Q: What does r²SCAN give for Ag6 Al1 Sr12 [Im-3, No. 204]?
A: The reflectivity at 450 nm is 57 %, the reflectivity at 550 nm is 58 %, the reflectivity at 633 nm is 59 % and the reflectivity at 650 nm is 58 %.

Q: What does r²SCAN+rVV10 give for Bi8 Sm1 [P-3m1, No. 164]?
A: The formation energy from the elements is -0.08 eV/atom.

Task: estimate the HSE06+D3(BJ) result for TiPtS2Se2 [P3m1] (remark: doubtful: it includes the strain energy of another functional's geometry).
Answer: formation energy from the elements -0.92 eV/atom

Q: What does r²SCAN give for Zr3GeO8 [I-42m]?
A: The largest squared electromechanical coupling factor for thickness-shear vibration is 42.8 %, the maximum e31,f is 3.98 C/m² and the largest energy harvesting figure of merit e31,f²/ε is 56.5 GPa.

Q: What does r²SCAN+rVV10 give for Ba5 Cl5 Sn1 [C2/m, No. 12]?
A: The Cl 3p orbital occupancy per atom is 5.8 and the mean energy of the filled chlorine 3p states measured from the Fermi level is -6.28 eV.

Task: estimate the r²SCAN result for K2NaAlF6 [Fm-3m] (at 300 K).
Answer: median free path ℓ of the phonons that carry heat 12 nm, median vg of heat-carrying phonons 2.9 km/s and κ-weighted median phonon relaxation time 4.4 ps

Q: What does LAK give for AlB2-type ZrB2 [P6/mmm, No. 191] (ε_[1-100] = -1.6%, uniaxial)?
A: The density of states N(E) averaged over approximately EF ± 0.2 eV is 0.095 states/eV per atom, the strain energy per atom is 4.826 meV per atom and the uniaxial stress (tension positive) is -9.271 GPa.

Task: estimate the PBEsol result for Co1 Ir1 W2 [Pmmm, No. 47] (remark: without LO-TO splitting).
Answer: highest-frequency Γ mode without LO–TO splitting 240 1/cm

Task: estimate the r²SCAN result for Ge2 Pa3 Si9 Y3 [Pmm2, No. 25].
Answer: compression modulus 108 GPa

Task: estimate the r²SCAN result for the (010) surface of LaP3O9 [C2221] (ending in 2 O over 2 P, from the bulk band edges).
Answer: surface ionization potential (IP) 10.31 eV

Q: What does r²SCAN+U give for Co2ZrGe4O12 [P4/nbm]?
A: The largest sphere-integrated spin magnetisation is 2.62 Bohr magnetons, the avg. spin splitting (VBM − 1 eV to VBM) is 0.016 eV, the average spin splitting in the lowest 1 eV of unoccupied states is 0.019 eV and the energy change from the most favourable altermagnetic order to the most favourable competing order is 0.3 meV per magnetic atom.

Task: estimate the r²SCAN+rVV10 result for Ba4Se3S [R-3m] (at 300 K).
Answer: median free path ℓ of the phonons that carry heat 31 nm, median vg of heat-carrying phonons 1.8 km/s and κ-weighted median phonon relaxation time 18 ps

Task: estimate the r²SCAN result for CrNi5Cu2 [I4/mmm].
Answer: second-order elastic constant C11 266 GPa, second-order elastic constant C12 160 GPa, second-order elastic constant C13 158 GPa, second-order elastic constant C33 262 GPa, second-order elastic constant C44 133 GPa and second-order elastic constant C66 127 GPa

Q: What does r²SCAN give for Ga3 Sc1 [R-3m, No. 166]?
A: The ⟨V_Bader⟩(Sc) is 11.5 Å^3 and the ⟨V_Bader⟩(Ga) is 18.8 Å^3.

Q: What does r²SCAN give for a (11-20)-oriented Ba1 P1 Pd1 surface [P6_3/mmc, No. 194] (10.4 Å thick layer) (remark: doubtful)?
A: The density of states N(E) averaged over approximately EF ± 0.2 eV is 0.730 states/eV per atom.

Q: What does PBEsol give for a slab model of the (100) surface of Ni1 Pt3 (~8 Å thick)?
A: The density of states N(E) averaged over approximately EF ± 0.2 eV is 1.646 states/eV per atom, the spin polarization P close to the Fermi level is -21.25 % and the maximum atom-resolved spin moment is 0.751 Bohr magnetons.

Task: estimate the LDA result for a (100) film of TiPdNiAu (about 8 Å thick).
Answer: density of states N(E) averaged over approximately EF ± 0.2 eV 0.941 states/eV per atom

Task: estimate the B3LYP result for Re2C [P63/mmc].
Answer: elastic tensor component C33 965 GPa, elastic tensor component C44 253 GPa and elastic tensor component C66 254 GPa

Task: estimate the r²SCAN result for Ag3 Ba1 Sn1 [I4mm, No. 107].
Answer: Sn 5p orbital occupancy per atom 3.6 and mean energy of the filled tin 5p states measured from the Fermi level -2.15 eV

Task: estimate the MACE-MPA-0+D3(BJ) (machine-learned potential) result for Al1 As1 O1 Zn1 [Pca2_1, No. 29].
Answer: V/N 16.3 Å³/atom

Q: What does HSEsol give for Te4 Ti1 Zr1 [P2/m, No. 10] (sheared by +3.6% between the [010] and [100] axes)?
A: The theoretical E_gap is 0.00 eV.

Task: estimate the r²SCAN shifted to the HSE06 gap result for Li4 S8 Tm3 Y1 [R-3m, No. 166].
Answer: refractive index at 589 nm (E ⊥ c) 2.46 and refractive index nc at 589 nm 2.35

Q: What does r²SCAN+U give for O11 Si4 V2 [P-1, No. 2]?
A: The energy above hull (E_hull) is 89 meV per atom and the theoretical density is 3.30 g/cm3.

Task: estimate the HSEsol result for In1 S3 Sb1 [Pnma, No. 62].
Answer: formation energy from the elements -0.50 eV/atom

Q: What does r²SCAN+rVV10 give for I6 Li1 Na1 Pa1 [P-31c, No. 163]?
A: The energy above hull (E_hull) is 12 meV per atom, the cohesive energy Ec is 3.30 eV/atom, the theoretical density is 4.89 g/cm3 and the ΔEf with SOC is -1.251 eV/atom.

Q: What does r²SCAN shifted to the HSE06 gap give for La2 Mn1 O2 Se2 [P-4m2, No. 115]?
A: The direct absorption edge (α = 1 μm⁻¹) is 3.40 eV, the theoretical energy difference ΔE (absorption onset minus band gap) is 0.12 eV, the direct absorption edge (α = 10 μm⁻¹) is 3.59 eV, the absorption coefficient at 589 nm from direct transitions is 0.00 per μm and the ideal solar cell efficiency for a 0.5 μm thick absorber with direct absorption only is 1.8 %.

Task: estimate the r²SCAN result for N4 Nb1 Ti3 [Pm-3m, No. 221].
Answer: compression modulus 305 GPa

Task: estimate the HSE06 result for Si on Hf's site next to Y on Hf's site in HfO2 [Pca21] (remark: the host may rearrange around Si_Hf–Y_Hf(+2); shallow levels aren't counted).
Answer: maximum stable defect charge q 2 e

Q: What does r²SCAN+rVV10 give for Pt1 S7 Ta2 [C2/m, No. 12]?
A: The E_exfol is 21.2 meV/Å^2, the energy per atom required to isolate a layer from the bulk is 66 meV per atom, the ionisation energy of the monolayer is 5.79 eV and the E_vac − E_CBM (monolayer) is 5.55 eV.

Task: estimate the r²SCAN result for Ir4 La8 Rh1 [R-3m, No. 166].
Answer: La 5d orbital occupancy per atom 2.0, mean energy of the filled lanthanum 5d states measured from the Fermi level -2.23 eV, La 4f orbital occupancy per atom 0.2, mean energy of the filled lanthanum 4f states measured from the Fermi level -2.15 eV, Rh 4d orbital occupancy per atom 8.4 and mean energy of the filled rhodium 4d states measured from the Fermi level -2.11 eV

Task: estimate the r²SCAN+rVV10 result for C10H8Br4CdN2 [P21/c].
Answer: energy above hull (E_hull) 299 meV per atom, cohesive energy Ec 4.62 eV/atom and theoretical density 2.88 g/cm3

Task: estimate the HSE06 + SOC result for n-type conduction in Ga2 Ru1 [Fddd, No. 70].
Answer: absolute Seebeck coefficient S(T = 900 K) at doping level N = 1e+18 cm⁻³ 219 μV/K, absolute Seebeck coefficient S(T = 900 K) at doping level N = 1e+19 cm⁻³ -237 μV/K, absolute Seebeck coefficient S(T = 900 K) at doping level N = 1e+20 cm⁻³ -417 μV/K and absolute Seebeck coefficient S(T = 900 K) at doping level N = 1e+21 cm⁻³ -229 μV/K